Computed values

TlMnBr<sub>4</sub> (space group P-1, no. 2) was studied in r2SCAN+U+rVV10, where its V<sub>zz</sub>(Tl) equals -12.8 ×10²¹ V/m², its asymmetry parameter of the electric field gradient at Tl equals 0.08, its V<sub>zz</sub>(Mn) equals 1.49 ×10²¹ V/m², its asymmetry parameter of the electric field gradient at Mn equals 0.42, its absolute value of the nuclear quadrupole coupling constant of manganese equals 11.9 MHz and its highest Mn NQR frequency equals 3.46 MHz.
Within r2SCAN meta-GGA, CuZn<sub>2</sub> (space group Cmcm, no. 63) is found to have a V<sub>zz</sub>(Cu) of 0.59 ×10²¹ V/m², an asymmetry parameter of the electric field gradient at Cu of 1, an absolute value of the nuclear quadrupole coupling constant of copper of 3.16 MHz and a highest Cu NQR frequency of 1.82 MHz.